First-principles data

[r2SCAN] Pd2GeSi in Pmn21, no. 31: reflectance (450 nm) = 53 %, reflectance (550 nm) = 52 %, reflectance (633 nm) = 52 %, reflectance (650 nm) = 52 %
[r2SCAN] BaPtAg2 in R3m, no. 160: reflectance (450 nm) = 46 %, reflectance (550 nm) = 42 %, reflectance (633 nm) = 44 %, reflectance (650 nm) = 44 %